Y<sub>2</sub>InN<sub>3</sub> in P-3m1, no. 164 was studied in PET-OMat-S (machine-learned potential) (remark: without LO-TO splitting), where its maximum zone-center phonon frequency (no LO-TO splitting) equals 546 cm^-1.

Within r²SCAN, ScMgCuAsP in P3m1, no. 156 (remark: without LO-TO splitting) is found to have a maximum zone-center phonon frequency (no LO-TO splitting) of 355 cm^-1.

Within r²SCAN+rVV10, CsCl-type TlBr in Pm-3m, no. 221 (remark: without LO-TO splitting) is found to have a maximum zone-center phonon frequency (no LO-TO splitting) of 45 cm^-1. Experiment gives it a zone-centre TO phonon of 43 cm⁻¹ (table mostly at 300 K).

K2MgI4 in I4/mmm was studied in PET-MAD-S 1.6 (machine-learned potential) (remark: without LO-TO splitting), where its maximum zone-center phonon frequency (no LO-TO splitting) equals 185 cm^-1.